compound & symmetry & system & theory & remark & result & experimental value \\
\hline
Fr6NiSi2O8 & P-1 & - & r2SCAN+U & - & m*_DOS (electrons) 0.83 m0; conduction-band effective DOS at 300 K 1.9e+19 cm^-3; energy separation to the next conduction band 0.02 eV; effective mass (holes) 30 m0; DOS effective mass m*_DOS (holes) 16 m0; effective density of states at the valence band edge at 300 K 1.7e+21 cm^-3 & - \\
Y₆GaP₂S₃ & C2/m & - & DFT (r2SCAN) & - & elastic stiffness constant C46 -11.5 GPa & - \\
La₂MgRh₃As₄ & P-4m2 & - & DFT (r2SCAN) & - & abs. cross section per particle volume (small sphere in water, 400–700 nm) 16 μm²/μm³; abs. cross section per particle volume (small sphere in water, 700–1350 nm) 8.9 μm²/μm³ & - \\
Gd₂Ta₂O₇Cl₂ & C2/m & - & DFT (r2SCAN) & - & nearest-neighbour Ta–O distance 1.90 Å; nearest-neighbour Gd–O distance 2.32 Å; nearest-neighbour Gd–Cl distance 2.84 Å & - \\
Ag₅Ga₄Sn & C2/m & - & DFT (r2SCAN) & - & formation energy from the elements 0.09 eV per atom & - \\
hexagonal tantalum heminitride & P-31m & - & DFT (r2SCAN) & - & total DOS at the Fermi energy calculated with SOC 0.31 per eV per atom; binding energy per atom relative to free atoms (SOC included) 7.64 eV per atom & Ta2N (P63/mmc): cohesive energy = 7.98 eV per atom (atomization enthalpy at 298 K, thermochemical cycle) \\
BaDy₂PdO₅ & P4/mbm & free holes & r2SCAN + SOC & - & Seebeck coefficient at 900 K and a carrier concentration of 1e+18 cm⁻³ 863 μV K⁻¹; Seebeck coefficient at 900 K and a carrier concentration of 1e+19 cm⁻³ 664 μV K⁻¹; Seebeck coefficient at 900 K and a carrier concentration of 1e+20 cm⁻³ 466 μV K⁻¹; Seebeck coefficient at 900 K and a carrier concentration of 1e+21 cm⁻³ 268 μV K⁻¹ & - \\
Hf₃Mn₂Ru & Cmmm & - & DFT (r2SCAN) & - & magnetic moment 0.35 Bohr magnetons per atom & - \\
junction between InP and InAs₀.₂₅P₀.₇₅, coherently strained to (110)-oriented InP & - & - & HSE06 + SOC & - & CBM of InAs₀.₂₅P₀.₇₅ relative to InP -0.086 eV; VBM of InP relative to InAs₀.₂₅P₀.₇₅ -0.185 eV; calculated bandgap of InP 1.384 eV; calculated bandgap of InAs₀.₂₅P₀.₇₅ 1.114 eV & - \\
MgAl₂Nb₆C₃ & Cm & Cm ordering, 67% unlike pairs & PET-MAD-S 1.6 (machine-learned potential) & - & volume per atom 14.9 Å³ per atom & - \\
CuMgF₄ & I4/mcm & - & DFT (r2SCAN) & - & density ρ 4.36 g/cc & - \\
chalcopyrite copper gallium ditelluride & - & Ga_Te & hybrid DFT (HSE06) & further charges may be stable & charge-state transition level (-/2-) referenced to the VBM 1.28 eV; charge-state transition level (-/2-) under the CBM 0.11 eV & - \\